Simulation summary

[DFT-r2SCAN] YCuP in P-62m: electronic DOS in a window of about ±0.2 eV centered on the Fermi energy = 0.792 states/eV per atom
[HLE17] Sc4AsSe3 in Cmmm, +1.5% uniaxial strain along [010]: electronic DOS in a window of about ±0.2 eV centered on the Fermi energy = 0.644 states/eV per atom
[HISS] VRu3 in Pm-3m: electronic DOS in a window of about ±0.2 eV centered on the Fermi energy = 0.798 states/eV per atom, mean carrier speed at the Fermi energy = 6.151 10⁵ m/s, polycrystalline shear modulus in the Voigt-Reuss-Hill approximation = 165.2 GPa, Young's modulus (Voigt–Reuss–Hill average) = 426.6 GPa, c11 = 490.2 GPa, c12 = 265.8 GPa
[DFT-r2SCAN] Sr2MgNbO6 in C2/m, -3% biaxial strain in the (001) plane: electronic DOS in a window of about ±0.2 eV centered on the Fermi energy = 0.716 states/eV per atom, strain energy per atom = 19.75 meV per atom, average in-plane stress (tensile positive) = -7.908 GPa
[DFT-PBEsol] SrPdZnGa2 in I-4m2, (100) surface, 8.7 Å film (remark: doubtful): electronic DOS in a window of about ±0.2 eV centered on the Fermi energy = 0.560 states/eV per atom
[GAM] RuPt in P4/mmm: electronic DOS in a window of about ±0.2 eV centered on the Fermi energy = 1.602 states/eV per atom, mean carrier speed at the Fermi energy = 4.213 10⁵ m/s
[DFT-r2SCAN] BaCuSn3 in I4mm, +0.5% biaxial strain in the (100) plane: electronic DOS in a window of about ±0.2 eV centered on the Fermi energy = 0.241 states/eV per atom, strain energy per atom = 0.324 meV per atom, average in-plane stress (tensile positive) = 0.335 GPa
[r²SCAN-L] In4AlN3Sb2 in Cm: electronic DOS in a window of about ±0.2 eV centered on the Fermi energy = 0.146 states/eV per atom
[DFT-r2SCAN] LuAg2 in I4/mmm: electronic DOS in a window of about ±0.2 eV centered on the Fermi energy = 0.325 states/eV per atom, mean carrier speed at the Fermi energy = 6.955 10⁵ m/s, isotropically averaged Drude plasma energy = 5.025 eV, basal-plane Drude plasma energy ħω_p = 5.146 eV, c-axis unscreened plasma energy = 4.775 eV, direction-averaged ρλ = 16.03 10⁻¹⁶ Ω m²
[DFT-HSE06] HfIr2Zn in Fm-3m: electronic DOS in a window of about ±0.2 eV centered on the Fermi energy = 0.061 states/eV per atom
[r²SCAN+D3(BJ)] Ba6CdBiSb in P-6: electronic DOS in a window of about ±0.2 eV centered on the Fermi energy = 0.517 states/eV per atom
[DFT-PBEsol] Ti3Mo4 in I4/mmm: electronic DOS in a window of about ±0.2 eV centered on the Fermi energy = 1.068 states/eV per atom, polycrystalline shear modulus in the Voigt-Reuss-Hill approximation = 78.75 GPa, Young's modulus (Voigt–Reuss–Hill average) = 207.0 GPa, c11 = 355.9 GPa, c12 = 115.5 GPa, c13 = 118.6 GPa
[DFT-HSE06] Ti2Co2Pd in P4/mbm, (101) surface, 7.9 Å film: electronic DOS in a window of about ±0.2 eV centered on the Fermi energy = 0.510 states/eV per atom
[TM] NaZrS2 (11-20) in R-3m, 5.4 Å film: electronic DOS in a window of about ±0.2 eV centered on the Fermi energy = 0.245 states/eV per atom
[r²SCAN+rVV10] Sb3Se4 in R-3m, -3.6% uniaxial strain along [11-20]: electronic DOS in a window of about ±0.2 eV centered on the Fermi energy = 0.255 states/eV per atom
[rMS-RPBEl] PbCu3S2Se2 in Fmm2: electronic DOS in a window of about ±0.2 eV centered on the Fermi energy = 0.529 states/eV per atom
[SCAN+rVV10] Ag4InSn2Sb in Pmm2: electronic DOS in a window of about ±0.2 eV centered on the Fermi energy = 0.356 states/eV per atom
[DFT-r2SCAN] Pt5SnSb in P4/mmm, at 3 GPa: electronic DOS in a window of about ±0.2 eV centered on the Fermi energy = 0.396 states/eV per atom
[HSEsol] La2Ni2Ga in C2/c: electronic DOS in a window of about ±0.2 eV centered on the Fermi energy = 0.530 states/eV per atom
[rVV10] Nb3Te2 in I4/mmm: electronic DOS in a window of about ±0.2 eV centered on the Fermi energy = 0.522 states/eV per atom, polycrystalline shear modulus in the Voigt-Reuss-Hill approximation = 27.54 GPa, Young's modulus (Voigt–Reuss–Hill average) = 71.90 GPa, c11 = 184.6 GPa, c12 = 63.21 GPa, c13 = 22.50 GPa
[WC] ScZrCu2Ga2 in P-6m2: electronic DOS in a window of about ±0.2 eV centered on the Fermi energy = 0.715 states/eV per atom
[DFT-r2SCAN] CrRh3 in Pm-3m: electronic DOS in a window of about ±0.2 eV centered on the Fermi energy = 0.980 states/eV per atom, mean carrier speed at the Fermi energy = 5.115 10⁵ m/s, spin polarization near the Fermi level = 23.31 %, highest spin moment of any atom = 2.804 μB
[TM] Pt6ZnSb in P4/mmm, +2.4% biaxial strain in the (001) plane, other dimensions held: electronic DOS in a window of about ±0.2 eV centered on the Fermi energy = 0.596 states/eV per atom
[DFT-r2SCAN] Co2Ni2Cu in R3m: electronic DOS in a window of about ±0.2 eV centered on the Fermi energy = 0.940 states/eV per atom, spin polarization near the Fermi level = -70.32 %, highest spin moment of any atom = 1.933 μB
[DFT-r2SCAN] Mg4LaY in F-43m: electronic DOS in a window of about ±0.2 eV centered on the Fermi energy = 0.924 states/eV per atom
[DFT-PBEsol] Y3Cu2 in Cmmm: electronic DOS in a window of about ±0.2 eV centered on the Fermi energy = 1.008 states/eV per atom, polycrystalline shear modulus in the Voigt-Reuss-Hill approximation = 22.57 GPa, Young's modulus (Voigt–Reuss–Hill average) = 60.02 GPa, isotropically averaged Drude plasma energy = 2.782 eV, direction-averaged ρλ = 19.69 10⁻¹⁶ Ω m², isotropic Poisson ratio (VRH) = 0.330
[DFT-HSE06] TaIr2Ni in P4/mmm: electronic DOS in a window of about ±0.2 eV centered on the Fermi energy = 0.628 states/eV per atom, mean carrier speed at the Fermi energy = 3.594 10⁵ m/s, polycrystalline shear modulus in the Voigt-Reuss-Hill approximation = 153.8 GPa, Young's modulus (Voigt–Reuss–Hill average) = 396.9 GPa, c11 = 456.6 GPa, c12 = 236.6 GPa
[DFT-PBEsol] Ta3WS6 in R3: electronic DOS in a window of about ±0.2 eV centered on the Fermi energy = 0.520 states/eV per atom
[DFT-PBEsol] TaWAs2 in Imm2, on the lattice of TaNbAs2: electronic DOS in a window of about ±0.2 eV centered on the Fermi energy = 0.389 states/eV per atom, mean carrier speed at the Fermi energy = 4.663 10⁵ m/s
[vdW-DF3-opt2] HfV2P (100) in Cmcm, 8.3 Å film: electronic DOS in a window of about ±0.2 eV centered on the Fermi energy = 0.867 states/eV per atom
[r²SCAN+rVV10] Ni2CuIn3 in Cmmm: electronic DOS in a window of about ±0.2 eV centered on the Fermi energy = 0.417 states/eV per atom
[HSEsol] LaHf in Pm-3m (remark: doubtful): electronic DOS in a window of about ±0.2 eV centered on the Fermi energy = 0.766 states/eV per atom, mean carrier speed at the Fermi energy = 4.079 10⁵ m/s